With HSE06, we obtain for C16H16CuN4O8 in P-1 a theoretical band gap of 2.43 eV. Calculations on Bi6Sn3Ce2La in C2/m (+1% uniaxial strain along [010]) with r²SCAN yield a theoretical band gap of 0.00 eV. With r²SCAN, we obtain for SnBeF6 in R-3 a theoretical band gap of 6.04 eV. Calculations on PdFe3Mn in I4mm with PBEsol+DMFT yield a theoretical band gap of 0.00 eV. Calculations on IrAuTe4 in P2/m with HSE06 yield a theoretical band gap of 0.00 eV. Calculations on Be2GeSiSb4 in I-4 with HSE06 yield a theoretical band gap of 0.53 eV. With OFR2, we obtain for CdMg2Li9O3 in P-3m1 a theoretical band gap of 0.00 eV. Calculations on a substitutionally disordered alloy of Cu0.125Ag0.875GaS2 in I-42d with HSE06 yield a theoretical band gap of 2.15 eV. With LC-ωPBE, we obtain for AlGaCu2Se4 in Aem2 (+3.6% biaxial strain in the (001) plane, other dimensions held) a theoretical band gap of 5.26 eV. In experiments on unstrained CuAl0.5Ga0.5Se2 (alloy), the band gap is 2.21 eV (single crystal, 10 K, from A exciton series, wavelength-modulated reflectivity). Calculations on the PtGeS(100) surface in Pca2_1 (5.9 Å film) with N12-SX yield a theoretical band gap of 1.79 eV. Calculations on ZnFe(CO3)2 in P-1 with HSE06 yield a theoretical band gap of 3.96 eV. With HSE06, we obtain for Bi4Au3Sm3 in I-43d (remark: 4f levels left out) a theoretical band gap of 0.77 eV. Calculations on Pt2Ni in C2/m with HSE06 yield a theoretical band gap of 0.00 eV. Calculations on AlAgSeS in Cc with HSE06 yield a theoretical band gap of 2.69 eV. Calculations on cubic SrF2 in Fm-3m (+3% shear strain between [001] and [110]) with WC yield a theoretical band gap of 6.94 eV. With HSE06, we obtain for Li7SbO6 in R3 a theoretical band gap of 5.67 eV. Calculations on C4H12Br6O4Ta2 in P-1 (at 1.5 GPa) with LDA yield a theoretical band gap of 2.35 eV. Calculations on Ba6SbB3S12 in P21/c with SCAN yield a theoretical band gap of 2.85 eV. With HSE06, we obtain for ZrHf7O16 in P1 a theoretical band gap of 5.91 eV. Calculations on a (010) film of Hf2ZrIn3 (about 13 Å thick ({110} on the underlying tetragonal axes), with Sn for the outermost In) with HSE06 yield a theoretical band gap of 0.00 eV. With r²SCAN, we obtain for Al2Pd8Fe in C2/m a theoretical band gap of 0.00 eV. With GW (G0W0@HSE06), we obtain for AgYSr2Se4 in P2/m (at 8 GPa) a theoretical band gap of 1.65 eV. Calculations on Li2RbSbBr6 in R-3 with r²SCAN yield a theoretical band gap of 3.26 eV. Calculations on the Al6MnSi2(10-10) surface in P-62m (17.7 Å film) with HSE12s yield a theoretical band gap of 0.00 eV.